- Bi₄As₂Se₃ (space group P3̄m1): optB86b-vdW (remark: doubtful: it includes the strain energy of another functional's geometry) enthalpy of formation -0.20 eV per atom
- ordered Ba₀.₅Sr₀.₅As₃ (space group Cm), conduction-band electrons: r2SCAN + spin-orbit coupling (remark: The undoped crystal's own electrons and holes change the coefficient by 10 μV/K or more up to 10²⁰ per cm³ at 300 K, up to 10²⁰ at 600 K and up to 10²⁰ at 900 K, and the second set's often at heavier doping and lower temperature too. Those values, of which some even have their sign reversed, hang on the overlap, and on giving electrons and holes the same relaxation time. r2SCAN can close a real gap. HSE06 gives these bands a gap of 0.03 eV) maximum S²σ/τ at room temperature 10 ×10¹⁰ W/(m K² s), maximum S²σ/τ at 600 K 31 ×10¹⁰ W/(m K² s), maximum S²σ/τ at 900 K 53 ×10¹⁰ W/(m K² s)